- Bi1 F1 Ni1 Yb1 [No. 129]: r2SCAN meta-GGA (remark: the magnetic order is undecided) net moment 0.21 μB per atom
- Gd1 N1 [No. 225], (001) slab, slab thickness = 4.9 Å: GGA-PBEsol net moment 3.50 μB per atom